Computed values

r²SCAN+rVV10, from the optical spectrum gives AuCu3-type Sn3Th a plasma frequency of the Drude term of 7.44 eV. r²SCAN, from the optical spectrum gives tetragonal Au2Ge2Th (I4/mmm, No. 139) a plasma frequency of the Drude term of 4.04 eV. r²SCAN+rVV10, from the optical spectrum predicts that trigonal AsBa2C6 (P-3m1, No. 164) has a plasma frequency of the Drude term of 3.63 eV. r²SCAN, from the optical spectrum predicts that cubic AlRh2Si (Fm-3m, No. 225) has a plasma frequency of the Drude term of 5.39 eV. r²SCAN, from the optical spectrum gives tetragonal NbSbSi (P4/nmm, No. 129) a plasma frequency of the Drude term of 2.42 eV. r²SCAN+rVV10, from the optical spectrum predicts that trigonal C2Cl2Hf4In3 (P-3m1, No. 164) (wavelength: 633, thickness: 10) has a plasma frequency of the Drude term of 3.53 eV. r²SCAN+rVV10, from the optical spectrum predicts that orthorhombic LuS3 (Cmcm, No. 63) has a plasma frequency of the Drude term of 6.95 eV. r²SCAN, from the optical spectrum predicts that cubic HgPbPd2 (Fm-3m, No. 225) has a plasma frequency of the Drude term of 6.48 eV. r²SCAN+rVV10, from the optical spectrum predicts that orthorhombic HfIrZr (Fmmm, No. 69) has a plasma frequency of the Drude term of 3.37 eV. r²SCAN, from the optical spectrum predicts that monoclinic BaGaIn (C2/m, No. 12) has a plasma frequency of the Drude term of 2.22 eV. PBEsol, from the optical spectrum gives orthorhombic AuNiSr4 (Pmc2_1, No. 26) (wavelength: 633, thickness: 10) a plasma frequency of the Drude term of 2.45 eV. r²SCAN+rVV10, from the optical spectrum gives ZnBN (R-3m) a plasma frequency of the Drude term of 5.20 eV. r²SCAN, from the optical spectrum gives tetragonal GeNaNi (P4/nmm, No. 129) (wavelength: 633, thickness: 10) a plasma frequency of the Drude term of 4.64 eV. r²SCAN, from the optical spectrum predicts that cubic AlNi2Si3 (Pn-3m, No. 224) has a plasma frequency of the Drude term of 6.15 eV. r²SCAN+rVV10, from the optical spectrum gives orthorhombic AlPt2 (Pnma, No. 62) a plasma frequency of the Drude term of 4.18 eV. PBEsol, from the optical spectrum predicts that rhombohedral GaPt2Sr (R-3m, No. 166) (wavelength: 800, thickness: 10) has a plasma frequency of the Drude term of 5.42 eV. r²SCAN, from the optical spectrum gives Mg7Pt8Zn2Ge8 (R3m) a plasma frequency of the Drude term of 4.70 eV. r²SCAN, from the optical spectrum gives tetragonal Li9Pb7 (P4/mmm, No. 123) (wavelength: 633, thickness: 10) a plasma frequency of the Drude term of 7.09 eV. r²SCAN, from the optical spectrum gives YNiIn2 (Cmcm) a plasma frequency of the Drude term of 3.75 eV. r²SCAN+rVV10, from the optical spectrum gives tetragonal BaNb4O6 (P4/mmm, No. 123) a plasma frequency of the Drude term of 3.33 eV. r²SCAN, from the optical spectrum gives Ba2SnSbO6 (Fm-3m) a plasma frequency of the Drude term of 3.66 eV. r²SCAN, from the optical spectrum predicts that cubic Ga5Li7Pd4 (P-43m, No. 215) has a plasma frequency of the Drude term of 6.37 eV. r²SCAN, from the optical spectrum gives hexagonal SSeTa (P6_3mc, No. 186) (wavelength: 633, thickness: 200) a plasma frequency of the Drude term of 3.21 eV. r²SCAN, from the optical spectrum gives rhombohedral CSbTh2 (R-3m, No. 166) a plasma frequency of the Drude term of 3.05 eV.